According to PBEsol + spin-orbit coupling, tetragonal SrRh2Sn2 (space group P4/nmm, No. 129) has an RMS Fermi speed of 0.47 ×10⁶ m/s, an Allen–Dynes logarithmically averaged phonon energy of 9.1 meV, an α²F(ω)/ω-weighted RMS phonon energy of 12 meV, a λ⟨ω²⟩ of 58 meV², a median phonon energy weighted by α²F(ω)/ω of 8.3 meV and a maximum phonon energy of 27 meV.

According to PBEsol + spin-orbit coupling, cubic Li3Pb (space group Fm-3m, No. 225) has an RMS Fermi speed of 0.71 ×10⁶ m/s, an Allen–Dynes logarithmically averaged phonon energy of 12 meV, an α²F(ω)/ω-weighted RMS phonon energy of 23 meV, a λ⟨ω²⟩ of 250 meV², a median phonon energy weighted by α²F(ω)/ω of 7.7 meV and a maximum phonon energy of 45 meV.

At the r2SCAN level, orthorhombic HoPtAl (space group Pnma, No. 62) shows an RMS Fermi speed of 0.48 ×10⁶ m/s, an Allen–Dynes logarithmically averaged phonon energy of 11 meV, an α²F(ω)/ω-weighted RMS phonon energy of 16 meV, a λ⟨ω²⟩ of 100 meV², a median phonon energy weighted by α²F(ω)/ω of 11 meV and a maximum phonon energy of 38 meV.

According to r2SCAN, orthorhombic BaSr2Ga2Ge2 (space group Immm, No. 71) has an RMS Fermi speed of 0.48 ×10⁶ m/s, an Allen–Dynes logarithmically averaged phonon energy of 10 meV, an α²F(ω)/ω-weighted RMS phonon energy of 12 meV, a λ⟨ω²⟩ of 62 meV², a median phonon energy weighted by α²F(ω)/ω of 9.6 meV and a maximum phonon energy of 29 meV.

At the r2SCAN level, Zr2SnC MAX phase (space group P63/mmc) shows an RMS Fermi speed of 0.69 ×10⁶ m/s, an Allen–Dynes logarithmically averaged phonon energy of 20 meV, an α²F(ω)/ω-weighted RMS phonon energy of 30 meV, a λ⟨ω²⟩ of 330 meV², a median phonon energy weighted by α²F(ω)/ω of 21 meV and a maximum phonon energy of 70 meV.